Simulation summary

Crystal & Space group & Method & Result \\
\hline
Al2SiSe & I-42d & rev-vdW-DF2 & cell volume V (16 atoms) 378.7 Å³ \\
monoclinic Rh1 Y1 Zn11 & C2/m & DFT (r2SCAN) & unit cell volume 393.9 Å³; number of atoms in the cell 26 \\
monoclinic Al1 Cu2 S3 & Cm & hybrid DFT (HSE06) & cell volume (Z = 2) 221.0 Å³ \\
hexagonal Ge1 Ru1 Sc1 & P$\bar{6}$2m & DFT (LDA) & cell volume V (Z = 3) 138.2 Å³ \\
monoclinic C5 W3 Zr3 & Cm & PET-MAD-S 1.6 (machine-learned potential) & volume of the conventional unit cell (Z = 2) 276.3 Å³; volume per atom 12.56 Å³ \\
rhombohedral Pt1 Sr2 Zn1 & R3m & HSEsol & cell volume V (hexagonal axes) 390.2 Å³; number of atoms in the cell 12 \\
KAlSe2 & I-42d & DFT (LDA) & unit cell volume 429.1 Å³; number of formula units Z 4 \\
rhombohedral Cr1 F6 Na1 & R$\bar{3}$ & r2SCAN+U & unit cell volume (hexagonal axes, Z = 3) 327.1 Å³ \\
hexagonal Ga1 Zn5 & P$\bar{6}$m2 & DFT (PBEsol) & cell volume 88.36 Å³; number of formula units Z 1; volume per atom 14.73 Å³ \\
rhombohedral C1 Hf1 N3 Ti3 & R3m & GFN1-xTB (tight binding) & unit cell volume (hexagonal axes) 234.8 Å³; number of formula units Z 3 \\
tetragonal Br4 F1 Na5 & I4/mmm & DFT (PBEsol) & unit cell volume 510.2 Å³; number of formula units Z 2 \\
orthorhombic Ca1 Ir1 Sn2 & Cmcm & DFT (r2SCAN) & unit cell volume 355.8 Å³; number of atoms in the cell 16 \\